Computed values

AgIn2 [Fm-3m, #225] / PBEsol / volume of the conventional unit cell (Z = 4): 282.6 Å³ / volume per atom: 23.55 Å³
TiRu8Ge3Si4 [Pm-3m, #221] / revTPSS / conventional cell volume (16 atoms): 206.9 Å³